First-principles data

According to r²SCAN+rVV10 with HSE06 band edges, hydrogen in an interstitial position in 4H-tin(IV) sulfide (in the growth that favours it most) (remark: further charges may be stable) has an energy of formation for net charge +1 with the electron chemical potential at the VBM of -0.52 eV and an energy of formation for net charge -1 with the electron chemical potential at the VBM of 3.73 eV.
At the r²SCAN+rVV10 with HSE06 band edges level, a lead substitutional on bismuth in Bi2S6O21 (P-1) (site 2i at 0.09 0.09 0.27, in the growth that favours it most) (remark: further charges may be stable) shows an energy of formation for net charge -1 with the electron chemical potential at the VBM of 2.72 eV.
According to r²SCAN with HSE06 band edges, a vacant strontium site in Ba2SrTeO6 (R-3) (in the growth that favours it most) has an energy of formation for net charge +2 with the electron chemical potential at the VBM of 0.28 eV, an energy of formation for net charge +1 with the electron chemical potential at the VBM of 1.54 eV, an energy of formation for net charge 0 with the electron chemical potential at the VBM of 3.39 eV, an energy of formation for net charge -1 with the electron chemical potential at the VBM of 3.71 eV and an energy of formation for net charge -2 with the electron chemical potential at the VBM of 5.05 eV.
At the r²SCAN with HSE06 band edges level, a magnesium-on-cadmium antisite in Mg5CdS6 (C2/m) (in the growth that favours it most) (remark: Its formation energy is below zero at every Fermi level, so either the crystal takes up this defect in bulk, or a competing phase that would limit it isn't listed) shows an energy of formation for net charge +2 with the electron chemical potential at the VBM of 0.03 eV and an energy of formation for net charge 0 with the electron chemical potential at the VBM of -0.32 eV.
At the r²SCAN+rVV10 with HSE06 band edges level, lithium in an interstitial position in Rb2PtCl6 (rubidium hexachloroplatinate(IV)) (Fm-3m) (in the growth that favours it most) (remark: further charges may be stable) shows an energy of formation for net charge +1 with the electron chemical potential at the VBM of -1.33 eV and an energy of formation for net charge 0 with the electron chemical potential at the VBM of 0.78 eV.
According to r²SCAN with HSE06 band edges, interstitial Zr in BaZrO3 (I4/mcm) (in the growth that favours it most) (remark: further charges may be stable) has an energy of formation for net charge +4 with the electron chemical potential at the VBM of -8.51 eV, an energy of formation for net charge +3 with the electron chemical potential at the VBM of -4.96 eV, an energy of formation for net charge 0 with the electron chemical potential at the VBM of 7.15 eV and an energy of formation for net charge -1 with the electron chemical potential at the VBM of 11.38 eV.
According to r²SCAN with HSE06 band edges, N on O's site in Ag2SO3 (P21/c) (site 4e at 0.16 0.62 0.13, in the growth that favours it most) has an energy of formation for net charge +1 with the electron chemical potential at the VBM of 2.63 eV, an energy of formation for net charge 0 with the electron chemical potential at the VBM of 3.14 eV and an energy of formation for net charge -1 with the electron chemical potential at the VBM of 4.29 eV.
At the r²SCAN+rVV10 with HSE06 band edges level, an indium substitutional on cadmium in MgCdSe2 (P3m1) (in the growth that favours it most) (remark: further charges may be stable) shows an energy of formation for net charge +1 with the electron chemical potential at the VBM of -1.43 eV and an energy of formation for net charge -1 with the electron chemical potential at the VBM of 3.62 eV.
According to r²SCAN+rVV10 with HSE06 band edges, Cl on O's site in C8H8O2 (P21/c) (site 4e at 0.11 0.05 0.87, in equilibrium with the phases into which the crystal would decompose) (remark: further charges may be stable) has an energy of formation for net charge 0 with the electron chemical potential at the VBM of 1.82 eV and an energy of formation for net charge -1 with the electron chemical potential at the VBM of 6.35 eV.
According to r²SCAN+rVV10 with HSE06 band edges, interstitial Bi in BiTeI (P21/m) (in equilibrium with the phases into which the crystal would decompose) (remark: further charges may be stable; From another starting structure this defect rearranged the whole cell, so a lower form exists, its energies are upper limits, and its levels may be wrong) has an energy of formation for net charge +3 with the electron chemical potential at the VBM of -1.39 eV.
At the r²SCAN with HSE06 band edges level, a promethium substitutional on lithium in LiNb3O8 (lithium triniobate) (Cmcm) (in the growth that favours it most) (remark: further charges may be stable) shows an energy of formation for net charge +2 with the electron chemical potential at the VBM of -6.76 eV.
At the r²SCAN with HSE06 band edges level, an arsenic substitutional on germanium in ScGeSbO6 (P42nm) (in the growth that favours it most) shows an energy of formation for net charge +1 with the electron chemical potential at the VBM of -1.80 eV and an energy of formation for net charge -1 with the electron chemical potential at the VBM of 4.44 eV.
According to r²SCAN+rVV10 with HSE06 band edges, a vanadium substitutional on cadmium in Cd4Te3Se (P-43m) (in the growth that favours it most) has an energy of formation for net charge +2 with the electron chemical potential at the VBM of 0.98 eV, an energy of formation for net charge +1 with the electron chemical potential at the VBM of 0.58 eV, an energy of formation for net charge 0 with the electron chemical potential at the VBM of 1.38 eV and an energy of formation for net charge -1 with the electron chemical potential at the VBM of 3.63 eV.
According to r²SCAN with HSE06 band edges, an aluminum substitutional on zirconium in Sr2ZrO4 (Pbam) (in the growth that favours it most) has an energy of formation for net charge +1 with the electron chemical potential at the VBM of 1.11 eV, an energy of formation for net charge 0 with the electron chemical potential at the VBM of 2.21 eV and an energy of formation for net charge -1 with the electron chemical potential at the VBM of 3.17 eV.
According to r²SCAN with HSE06 band edges, a nitrogen substitutional on oxygen in Na2HgO2 (I4/mmm) (in the growth that favours it most) has an energy of formation for net charge +2 with the electron chemical potential at the VBM of 2.04 eV, an energy of formation for net charge +1 with the electron chemical potential at the VBM of 2.60 eV, an energy of formation for net charge 0 with the electron chemical potential at the VBM of 3.42 eV and an energy of formation for net charge -1 with the electron chemical potential at the VBM of 5.85 eV.
According to r²SCAN with HSE06 band edges, In on Sn's site in half-Heusler HfNiSn (F-43m) (in the growth that favours it most) has an energy of formation for net charge 0 with the electron chemical potential at the VBM of 0.43 eV and an energy of formation for net charge -1 with the electron chemical potential at the VBM of 0.46 eV.
At the r²SCAN with HSE06 band edges level, a silicon-on-magnesium antisite in wurtzite-stannite Cu2MgSiS4 (in the growth that favours it most) (remark: further charges may be stable) shows an energy of formation for net charge +2 with the electron chemical potential at the VBM of 0.55 eV, an energy of formation for net charge +1 with the electron chemical potential at the VBM of 1.49 eV, an energy of formation for net charge 0 with the electron chemical potential at the VBM of 2.56 eV, an energy of formation for net charge -1 with the electron chemical potential at the VBM of 5.11 eV and an energy of formation for net charge -2 with the electron chemical potential at the VBM of 7.65 eV.
According to r²SCAN+rVV10 with HSE06 band edges, a cobalt substitutional on gallium in GaTeF (Pm) (site 1b at 0.14 0.5 0.52, in the growth that favours it most) has an energy of formation for net charge +2 with the electron chemical potential at the VBM of 2.14 eV, an energy of formation for net charge +1 with the electron chemical potential at the VBM of 1.55 eV, an energy of formation for net charge 0 with the electron chemical potential at the VBM of 1.85 eV, an energy of formation for net charge -1 with the electron chemical potential at the VBM of 2.52 eV and an energy of formation for net charge -2 with the electron chemical potential at the VBM of 5.29 eV.
At the r²SCAN+rVV10 with HSE06 band edges level, a sulfur-on-tellurium antisite in Sb2Te2S (R-3m) (in the growth that favours it most) shows an energy of formation for net charge 0 with the electron chemical potential at the VBM of 0.27 eV.
At the r²SCAN+rVV10 with HSE06 band edges level, interstitial H in ZnSiSb2 (I-42d) (in the growth that favours it most) shows an energy of formation for net charge +1 with the electron chemical potential at the VBM of 1.50 eV and an energy of formation for net charge -1 with the electron chemical potential at the VBM of 2.00 eV.
According to r²SCAN with HSE06 band edges, a fluorine substitutional on selenium in YSc3Se6 (P21/m) (site 2e at 0.45 0.25 0.11, in the growth that favours it most) has an energy of formation for net charge +1 with the electron chemical potential at the VBM of -0.60 eV and an energy of formation for net charge 0 with the electron chemical potential at the VBM of 0.54 eV.
According to r²SCAN+rVV10 with HSE06 band edges, an antimony substitutional on tellurium in Au3NbTe4 (P-43m) (in the growth that favours it most) has an energy of formation for net charge 0 with the electron chemical potential at the VBM of 1.13 eV and an energy of formation for net charge -1 with the electron chemical potential at the VBM of 1.25 eV.
At the r²SCAN with HSE06 band edges level, a silicon substitutional on vanadium in tetragonal scheelite bismuth orthovanadate (I41/a) (in the growth that favours it most) (remark: further charges may be stable) shows an energy of formation for net charge +1 with the electron chemical potential at the VBM of 1.37 eV and an energy of formation for net charge -1 with the electron chemical potential at the VBM of 2.12 eV.
At the r²SCAN with HSE06 band edges level, a hafnium interstitial in perovskite strontium hafnium sulfide (in the growth that favours it most) (remark: further charges may be stable) shows an energy of formation for net charge +4 with the electron chemical potential at the VBM of -5.11 eV, an energy of formation for net charge +3 with the electron chemical potential at the VBM of -3.34 eV, an energy of formation for net charge +2 with the electron chemical potential at the VBM of -1.22 eV and an energy of formation for net charge +1 with the electron chemical potential at the VBM of 1.04 eV.